crystal & symmetry & system & theory & result \\
\hline
SrS3 & Aea2 & phosphorus substitutional on sulfur (P_S), 4a site at (0, 0, 0.46) & HSE06 hybrid DFT & transition level above valence band (0/-1) 1.00 eV; transition level below conduction band (0/-1) 1.02 eV \\
Ca2Au4ZnSn3 & P-4m2 & - & r2SCAN meta-GGA & nearest neighbours (Au–Sn) 2.64 Å; nearest neighbours (Au–Zn) 2.70 Å; nearest neighbours (Ca–Sn) 3.42 Å \\
Fr3SbH2 & P-1 & - & r2SCAN+rVV10 & field gradient Vzz (Sb) 41.9 ×10²¹ V/m²; field gradient's asymmetry (Sb) 0.07; quadrupole coupling size (Sb) 551 MHz; highest NQR line (Sb) 165 MHz \\
Im-3m Ta(110) on P42/mnm RuO2(110) & - & - & r2SCAN+rVV10 & work of separation 4.81 J/m²; shortest distance across 1.88 Å; contact potential -0.44 eV \\
Si2Te & Pmmn & - & r2SCAN+rVV10 & shear modulus 30 GPa; Young's modulus 72 GPa \\
Y3RhSi3 & C2/m & (20-1) slab, terminated by Y over YSi & r2SCAN meta-GGA & surface energy 1.09 J/m² \\
Ni8Si2P & Immm & - & r2SCAN meta-GGA & states at the Fermi level per eV per atom of its element (Ni 3d) 0.50; states at the Fermi level per eV per atom of its element (Si 3p) 0.17; states at the Fermi level per eV per atom of its element (P 3p) 0.38 \\
W(110) on C-ended MoC(0001) (tungsten carbide structure) & - & - & r2SCAN+rVV10 & work of separation 8.56 J/m²; work of adhesion (at most twice the metal's surface energy) 7.82 J/m²; contact angle 0 degrees; spacing 1.42 Å \\
CuInSnSe4 & Imma & - & r2SCAN+rVV10 & elastic constant (C44) 41.0 GPa; elastic constant (C55) 37.7 GPa; elastic constant (C66) 14.6 GPa \\
CdSnO3 & Cmcm & - & r2SCAN+rVV10 & hole mass (harmonic mean over directions) 2.809 m_e \\
RbNa2NpI6 & R3 & - & r2SCAN+U & energy above hull 28 meV/atom; density 4.24 g/cm³ \\
CaZrIr2Al & I-4m2 & - & GGA-PBEsol & volume 19.8 Å³ per atom \\
LaAgGa3 & I4mm & - & r2SCAN meta-GGA & electrons per atom (filled shells, Ga 4s) 1.1; band centre from the Fermi level (filled shells, Ga 4s) -6.48 eV; electrons per atom (filled shells, Ga 4p) 2.1; band centre from the Fermi level (filled shells, Ga 4p) -3.12 eV \\
Hf3RhPd2Al3 & P-62m & - & r2SCAN meta-GGA & nearest neighbours (Rh–Al) 2.53 Å; nearest neighbours (Pd–Al) 2.70 Å; nearest neighbours (Hf–Pd) 2.80 Å \\
La4IrAg3 & P4/mmm & - & r2SCAN meta-GGA & electrons per atom (filled shells, Ag 4d) 9.7; band centre from the Fermi level (filled shells, Ag 4d) -5.09 eV \\
ScIr2Si2 & P4/nmm & - & r2SCAN meta-GGA & shear modulus 57.0 GPa; Young's modulus 156 GPa; Poisson ratio 0.37; density 10.2 g/cm³; hydrostatic bulk modulus 202 GPa; universal anisotropy index 0.15 \\